Sr2IrCd [No. 8]
functional: MACE-MPA-0 (machine-learned potential)
cell volume: 291.2 Å³
number of atoms in the cell: 8

LaNiN2 [P4/mmm]
functional: r2SCAN+rVV10
cell volume (4 atoms): 51.95 Å³
volume per atom: 12.99 Å³

In3Al2P4As [No. 160]
functional: GFN1-xTB (tight binding)
cell volume (hexagonal axes): 731.0 Å³
number of atoms in the cell: 30
volume per atom: 24.37 Å³

HfTi3N2 [No. 38]
functional: PET-OMAD-S (machine-learned potential)
cell volume (12 atoms): 153.6 Å³
volume per atom: 12.80 Å³

Ca4SnS5 [No. 139]
functional: DFT-r2SCAN
cell volume: 469.4 Å³
number of formula units Z: 2
volume per atom: 23.47 Å³

BaBi2ZrO6 [R3]
functional: DFT-HSE06
cell volume (hexagonal axes): 496.8 Å³
number of formula units Z: 3

Gd3O(CO3)3(OH) [C2]
functional: DFT-r2SCAN
cell volume: 1594 Å³
number of atoms in the cell: 144

LaCoNiGa5 [C2]
functional: SevenNet-0 (machine-learned potential)
cell volume (Z = 2): 273.7 Å³

InGa2AlO6 [No. 15]
functional: DFT-HSE06
cell volume: 440.4 Å³
number of formula units Z: 4
volume per atom: 11.01 Å³

SmRhIn2 [No. 63]
functional: DFT-r2SCAN
cell volume: 353.8 Å³
number of atoms in the cell: 16
volume per atom: 22.11 Å³

Al3W2Mo [No. 10]
functional: EAM (force field)
cell volume (6 atoms): 101.8 Å³

Ir6Ge [No. 12]
functional: DFT-r2SCAN
cell volume (140 atoms): 2058 Å³

AgZnVO4 [I-4]
functional: HISS
cell volume (14 atoms): 216.4 Å³
volume per atom: 15.46 Å³

Ti2Rh2AsP [No. 115]
functional: r2SCAN+D3(BJ)
cell volume (6 atoms): 95.64 Å³

H3B3O3 [No. 146]
functional: r2SCAN+rVV10
cell volume (hexagonal axes, 27 atoms): 310.2 Å³

AlB3N3P [Pmm2]
functional: PBE+D3(BJ)
cell volume: 91.79 Å³
number of atoms in the cell: 8

BaZn3Ga [No. 107]
functional: PET-OMat-S (machine-learned potential)
cell volume: 227.6 Å³
number of formula units Z: 2

CaMg7O8 [Fm-3m]
functional: DFT-r2SCAN
cell volume (Z = 4): 633.6 Å³

C8H12ClNO2 [No. 9]
functional: r2SCAN+rVV10
cell volume: 909.1 Å³
number of atoms in the cell: 96

CaSbBr [Fdd2]
functional: AM05
cell volume (24 atoms): 738.6 Å³

MnBr2 [P2/m]
functional: r2SCAN+rVV10
cell volume: 464.8 Å³
number of formula units Z: 6

Ba2Ti3Nb4O18 [No. 14]
functional: DFT-r2SCAN
cell volume (Z = 2): 688.0 Å³

Cs4SSe [P4/mmm]
functional: LAK
cell volume (6 atoms): 290.6 Å³
volume per atom: 48.44 Å³

Ag2HfF6 [No. 14]
functional: DFT-r2SCAN
cell volume: 303.5 Å³
number of atoms in the cell: 18

KGeSiH [P3m1]
functional: DFT-r2SCAN
cell volume (Z = 3): 248.8 Å³

Ti3NiS6 [No. 148]
functional: PET-OMAD-S (machine-learned potential)
cell volume (hexagonal axes): 480.8 Å³
number of formula units Z: 3

PbHfS3 [No. 167]
functional: DFT-PBEsol
cell volume (hexagonal axes, Z = 6): 682.2 Å³
volume per atom: 22.74 Å³

Ga3AlNP3 [No. 25]
functional: DFT-r2SCAN
cell volume: 142.4 Å³
number of atoms in the cell: 8
volume per atom: 17.79 Å³

VO [No. 59]
functional: HSE06+D3
cell volume: 37.80 Å³
number of formula units Z: 2
volume per atom: 9.450 Å³

ScLa2Y [No. 123]
functional: optB88-vdW
cell volume: 128.5 Å³
number of atoms in the cell: 4
volume per atom: 32.12 Å³

InGa3Se4 [No. 156]
functional: PBE+D3(BJ)
cell volume: 205.6 Å³
number of formula units Z: 1

AgAlGeSe4 [I-4]
functional: PET-OMat-S (machine-learned potential)
cell volume (Z = 2): 367.7 Å³